DFT results

With r2SCAN+D3(BJ)-ATM, we obtain for Ti3B2O (space group C2/m) a unit cell volume (24 atoms) of 256.3 Å³.
Calculations on H2PbS (space group Cm) with r2SCAN+rVV10 (remark: doubtful: it relaxed to a cell whose proportions differ from the given one's by over 8%) yield a unit cell volume (Z = 2) of 174.6 Å³ and a volume per atom of 21.82 Å³.
Calculations on Al4As3Ga2N3 (space group Cm) with MACE-MPA-0 (machine-learned potential) (remark: doubtful: it relaxed to a cell whose proportions differ from the given one's by over 8%) yield a unit cell volume (Z = 2) of 389.7 Å³ and a volume per atom of 16.24 Å³.
Calculations on InBN2 (space group R3m) with PBEsol yield a unit cell volume (hexagonal axes, 12 atoms) of 125.0 Å³.